First-principles data

MgFeO(PO4) (space group Cc, no. 9) | r2SCAN+U | spontaneous polarization 24.3 μC cm⁻² | ferroelectric switching barrier (upper bound) 18.6 meV per atom | upper limit on the depth of the polar energy well 9.9 meV per atom | upper limit of the intrinsic coercive field 40.3 MV/cm | energy of the nonpolar reference structure relative to the polar phase 9.9 meV per atom
kappa-gallium(III) oxide (space group Pna2_1, no. 33) | r2SCAN | spontaneous polarization 24.2 μC cm⁻² | ferroelectric switching barrier (upper bound) 17.2 meV per atom | upper limit on the depth of the polar energy well 17.2 meV per atom | upper limit of the intrinsic coercive field 17.6 MV/cm | energy of the nonpolar reference structure relative to the polar phase 17.2 meV per atom
ordered Mg0.2Zn0.8S (space group P3m1, no. 156) | r2SCAN | spontaneous polarization 62.5 μC cm⁻² | ferroelectric switching barrier (upper bound) 154 meV per atom | upper limit on the depth of the polar energy well 154 meV per atom | upper limit of the intrinsic coercive field 48.0 MV/cm | energy of the nonpolar reference structure relative to the polar phase 154 meV per atom
CrVS4 (space group P-6m2, no. 187) | r2SCAN+rVV10 | spontaneous polarization 0.0 μC cm⁻²
Mg3Sn2O7 (space group Cmc2_1, no. 36) | r2SCAN | spontaneous polarization 23.8 μC cm⁻² | ferroelectric switching barrier (upper bound) 68.6 meV per atom | upper limit on the depth of the polar energy well 68.6 meV per atom | upper limit of the intrinsic coercive field 90.8 MV/cm | energy of the nonpolar reference structure relative to the polar phase 68.6 meV per atom
Bi3MnO6 (space group Cmc2_1, no. 36) | r2SCAN+U | spontaneous polarization 22.8 μC cm⁻² | ferroelectric switching barrier (upper bound) 36.0 meV per atom
V3OF11 (space group Pc) | r2SCAN+U+rVV10 | spontaneous polarization 22.6 μC cm⁻² | ferroelectric switching barrier (upper bound) 21.0 meV per atom
Sr2YGaS5 (space group Cmc2_1, no. 36) | r2SCAN | spontaneous polarization 32.3 μC cm⁻² | ferroelectric switching barrier (upper bound) 182 meV per atom | upper limit on the depth of the polar energy well 176 meV per atom | upper limit of the intrinsic coercive field 91.8 MV/cm | energy of the nonpolar reference structure relative to the polar phase 176 meV per atom
monoclinic bismuth titanate | r2SCAN | spontaneous polarization 62.4 μC cm⁻² | ferroelectric switching barrier (upper bound) 15.8 meV per atom | upper limit on the depth of the polar energy well 6.2 meV per atom | upper limit of the intrinsic coercive field 12.2 MV/cm | energy of the nonpolar reference structure relative to the polar phase 6.2 meV per atom [lab value: spontaneous polarisation = 50 μC/cm² (ferroelectric monoclinic B1a1)]
WSb2O6 (space group P2_1, no. 4) | r2SCAN | spontaneous polarization 25.4 μC cm⁻² | ferroelectric switching barrier (upper bound) 10.9 meV per atom | upper limit on the depth of the polar energy well 10.9 meV per atom | upper limit of the intrinsic coercive field 7.6 MV/cm | energy of the nonpolar reference structure relative to the polar phase 10.9 meV per atom